First-principles data

* triclinic C₃₀H₂₈N₂NiS₄ in P-1: r2SCAN+rVV10 effective hole mass parallel to a 15 m_e
* orthorhombic potassium dichloroargentate (KAgCl₂) in Cmcm: r2SCAN+rVV10 effective mass of holes in the c direction 0.70 m_e, effective hole mass parallel to b 2.1 m_e, effective hole mass parallel to a 6.3 m_e
* orthorhombic CdBeSe₂ in Pna2₁: r²SCAN effective hole mass parallel to a 0.58 m_e, effective hole mass parallel to b 0.98 m_e, effective mass of holes in the c direction 1.5 m_e
* orthorhombic SrYCuSe₂S in Cmcm: r²SCAN effective hole mass parallel to a 0.53 m_e, effective hole mass parallel to b 1.3 m_e, effective mass of holes in the c direction 1.5 m_e